Calculated properties

## B1 yttrium nitride
vdW-DF2 results
volume of the unit cell (Z = 4): 124.5 Å³

## rhombohedral Ni2HfZrS6 (space group R-3m)
r²SCAN+rVV10 results
volume of the unit cell (hexagonal axes, 30 atoms): 599.7 Å³

## HfTiNb2Ge2 (space group I4mm)
PET-MAD-S 1.6 (machine-learned potential) results
volume of the unit cell: 212.2 Å³
number of formula units Z: 2
volume per atom: 17.68 Å³

## TiCu5As (space group P4/mmm)
PBEsol results
volume of the unit cell: 96.03 Å³
number of atoms in the cell: 7

## cubic MgLa3O (space group Pm-3m)
PBEsol results
volume of the unit cell (5 atoms): 128.4 Å³
volume per atom: 25.68 Å³

## TlVO3 (space group R-3)
HSE06+D3 results
volume of the unit cell (hexagonal axes, Z = 6): 465.6 Å³
volume per atom: 15.52 Å³

## NaBaFe2F9 (space group P21/c)
r²SCAN+U results
volume of the unit cell: 697.8 Å³
number of atoms in the cell: 52

## tetragonal Sc2PdSb3 (space group P-4m2)
SCAN+rVV10 results
volume of the unit cell (6 atoms): 133.6 Å³
volume per atom: 22.27 Å³

## trigonal CSi7 (space group P3m1)
PET-OMat-S (machine-learned potential) results
volume of the unit cell: 142.5 Å³
number of formula units Z: 1

## hcp magnesium (space group P6_3/mmc)
MEAM (force field) results
volume of the unit cell (2 atoms): 46.35 Å³

## Cs3InBi2 (space group Ibam)
r²SCAN+rVV10 results
volume of the unit cell: 1157 Å³
number of atoms in the cell: 24

## trigonal Ti3TaGa2N2 (space group P3m1)
r²SCAN results
volume of the unit cell: 104.8 Å³
number of formula units Z: 1

## Tl2CdSiTe4 (space group I-42m)
r²SCAN results
volume of the unit cell: 523.2 Å³
number of atoms in the cell: 16

## trigonal aluminum telluride (space group P3_1)
HSE06 results
volume of the unit cell: 484.8 Å³
number of atoms in the cell: 15

## monoclinic sodium ferrite (space group C2/m)
CHGNet 0.3.0+D3(BJ) (machine-learned potential) results
remark: doubtful
volume of the unit cell (Z = 2): 84.51 Å³

## ScRhSi (space group Pnma)
PBEsol results
volume of the unit cell (12 atoms): 187.2 Å³
volume per atom: 15.60 Å³

## sulvanite copper niobium sulfide
PET-OMAD-S (machine-learned potential) results
volume of the unit cell: 159.6 Å³
number of formula units Z: 1

## trigonal germanium diselenide (space group P-3m1)
MACE-MPA-0 (machine-learned potential) results
volume of the unit cell: 73.17 Å³
number of atoms in the cell: 3

## Au2MgSiO4 (space group C2/m)
r²SCAN results
volume of the unit cell: 180.7 Å³
number of atoms in the cell: 16

## tetragonal lanthanum copper oxyselenide (space group P4/nmm)
r²SCAN results
volume of the unit cell (Z = 2): 145.1 Å³

## TlCuSiTe4 (space group I-4)
r²SCAN+rVV10 results
volume of the unit cell: 426.0 Å³
number of atoms in the cell: 14
volume per atom: 30.43 Å³

## W3Ge2Si4 (space group Cm)
r²SCAN results
volume of the unit cell: 251.4 Å³
number of atoms in the cell: 18

## rhombohedral Ni2Al3Si (space group R3m)
r²SCAN results
volume of the unit cell (hexagonal axes, 18 atoms): 257.6 Å³

## RbH2IBr2 (space group Cm)
r²SCAN+rVV10 results
volume of the unit cell (12 atoms): 364.6 Å³
volume per atom: 30.38 Å³